DFT results

formula; space group; system; theory; remark; result
MgSi0.625Ge0.375P2; No. 122; random-alloy phase; HSE06 hybrid DFT; -; energy gap Eg from the VBM to the CB valley at k ≈ (0.1, 0, 1) 2.33 eV
Pd5In2Al; No. 55; -; r2SCAN meta-GGA; -; "unscreened free-electron (Drude) plasma energy 4.07 eV; smallest principal Drude plasma energy ħω_p 3.77 eV; plasmonic FOM (−Re ε/Im ε) at 633 nm 0.72; solar energy absorption of an opaque layer 33 %; fraction of daylight transmitted by a 10-nm-thick film 35 %; spectral width of the hyperbolic regime 0.00 eV"
BaPt3As; No. 63; -; r2SCAN meta-GGA; -; "interband imaginary permittivity ε″ at 0.5 eV 37; interband imaginary permittivity ε″ at 0.75 eV 31; interband imaginary permittivity ε″ at 1 eV 30; interband imaginary permittivity ε″ at 1.25 eV 21; interband imaginary permittivity ε″ at 1.5 eV 19; interband imaginary permittivity ε″ at 2 eV 16"
Ta2NiS5; Cmcm; (041) surface, ending in S (out of 3 S) over S (out of TaS), half a plane of Ta, Ni, S, Ta (out of TaS), 3 S, 2 S (out of 3 S) and TaS; r2SCAN+rVV10; -; work function Φ 5.5 eV
Ca2MgAl3; No. 166; -; r2SCAN meta-GGA; -; "Drude plasma frequency 5.84 eV; square root of the mean-square Fermi velocity 7.83 ×10⁵ m/s; ρλ 11.7 ×10⁻¹⁶ Ω m²; minimum plasma energy ħω_p 4.81 eV; largest principal plasma frequency 6.29 eV; ρ × λ (best axis) 10.5 ×10⁻¹⁶ Ω m²"
Hf3SiC; Cmcm; (110) surface, 6.5 Å film; r2SCAN meta-GGA; -; density of electronic states g(E) within roughly 0.2 eV on either side of the Fermi level 0.599 states/eV per atom
B20 PdAl; -; free holes; r2SCAN + SOC; The undoped crystal's own electrons and holes change the coefficient by 10 μV/K or more up to 10²¹ per cm³ at 300 K, up to 10²¹ at 600 K and up to 10²¹ at 900 K, and the second set's often at heavier doping and lower temperature too. Those values hang on the overlap, and on giving electrons and holes the same relaxation time. HSE06 gives these bands no gap; "peak thermoelectric power factor per relaxation time at 300 K 8.9 ×10¹⁰ W/(m K² s); peak thermoelectric power factor per relaxation time at 600 K 27 ×10¹⁰ W/(m K² s); peak thermoelectric power factor per relaxation time at 900 K 43 ×10¹⁰ W/(m K² s)"
NbWTe4; No. 8; -; r2SCAN+rVV10; -; DOS at EF with SOC 0.38 per eV per atom
Ba3CaPb2; No. 72; -; r2SCAN meta-GGA; -; V/N 44 A^3/atom
MgAl2GeN4; Pmn21; -; r2SCAN meta-GGA; -; "shear modulus of elasticity 111 GPa; Young modulus 278 GPa"
Cs2TlPaS4; P2/m; -; r2SCAN+rVV10; -; "me*[010] 3.2 m₀; electron effective mass along a direction 3° from [101] 15 m₀"
SrAu3Ga4; P4/mmm; -; r2SCAN meta-GGA; -; "stiffness coefficient c11 115 GPa; stiffness coefficient c12 44.7 GPa; stiffness coefficient c13 72.5 GPa; stiffness coefficient c33 104 GPa; stiffness coefficient c44 26.0 GPa; stiffness coefficient c66 15.8 GPa"